First-principles data

## RhPS (#198)
DFT-LDA results
unit cell volume (12 atoms): 174.1 Å³

## KLaSn$_{2}$O$_{6}$ (#123)
r2SCAN meta-GGA results
unit cell volume: 134.3 Å³
number of formula units Z: 1
volume per atom: 13.43 Å³

## ScGaAl$_{2}$S$_{6}$ (#146)
r2SCAN meta-GGA results
unit cell volume (hexagonal axes, Z = 3): 553.0 Å³

## PdCuNiSn2 (P3m1)
r2SCAN meta-GGA results
unit cell volume (5 atoms): 86.23 Å³

## ZrPd$_{2}$Cu (#139)
EAM (force field) results
remark: doubtful: it relaxed to a cell whose proportions differ from the given one's by over 8%
unit cell volume (8 atoms): 128.5 Å³

## MnCu$_{3}$O$_{4}$ (#69)
HSE06 hybrid DFT results
remark: doubtful
unit cell volume (Z = 4): 361.6 Å³

## LiYCo$_{12}$Ni$_{8}$AlB$_{6}$ (#216)
r2SCAN meta-GGA results
unit cell volume: 1163 Å³
number of atoms in the cell: 116
volume per atom: 10.03 Å³

## tetragonal SrRuO$_{3}$ (#140)
GGA-PBE results
unit cell volume: 248.5 Å³
number of formula units Z: 4

## V$_{6}$GeSi (#200)
GGA-PBE results
unit cell volume: 105.8 Å³
number of formula units Z: 1

## CsCl-type RhIn (#221)
GGA-PBEsol results
unit cell volume: 32.59 Å³
number of atoms in the cell: 2

## TiCu$_{2}$Al (#99)
EAM (force field) results
remark: doubtful: it relaxed to a cell whose proportions differ from the given one's by over 8%
unit cell volume (Z = 1): 58.74 Å³

## PbTi$_{2}$SnO$_{6}$ (#123)
r2SCAN meta-GGA results
unit cell volume: 121.0 Å³
number of formula units Z: 1

## BaTl$_{2}$MoWO$_{8}$ (#160)
HSE06 hybrid DFT results
unit cell volume (hexagonal axes): 731.1 Å³
number of formula units Z: 3

## Co2VSi2 (I4/mmm)
GGA-PBEsol results
unit cell volume (10 atoms): 120.4 Å³

## NaNbTe2 (#187)
HISS+SOC results
unit cell volume (4 atoms): 100.6 Å³

## Ta$_{2}$Ti$_{2}$GeSi (#99)
mBEEF results
unit cell volume (6 atoms): 93.04 Å³

## ScYTa$_{2}$O$_{8}$ (#5)
MACE-MPA-0 (machine-learned potential) results
unit cell volume: 288.0 Å³
number of atoms in the cell: 24

## elpasolite Cs2NaBiF6
r2SCAN meta-GGA results
unit cell volume (Z = 4): 768.0 Å³

## Sc$_{2}$HfO$_{5}$ (#63)
r2SCAN meta-GGA results
unit cell volume: 428.8 Å³
number of formula units Z: 4

## Hf$_{4}$Al$_{2}$CN (#164)
GGA-PBE results
unit cell volume (8 atoms): 130.1 Å³
volume per atom: 16.27 Å³

## Y$_{2}$S$_{2}$Se (#71)
r2SCAN meta-GGA results
unit cell volume: 276.3 Å³
number of formula units Z: 2
volume per atom: 27.63 Å³

## MgHgO$_{2}$ (#166)
HSE06 hybrid DFT results
unit cell volume (hexagonal axes): 161.2 Å³
number of formula units Z: 3

## TiCo6Ge4Si2 (P-6m2)
vdW-DF-cx results
unit cell volume: 160.8 Å³
number of formula units Z: 1

## Pb$_{3}$SnO (#221)
SevenNet-l3i5 (machine-learned potential) results
unit cell volume: 136.6 Å³
number of formula units Z: 1
volume per atom: 27.32 Å³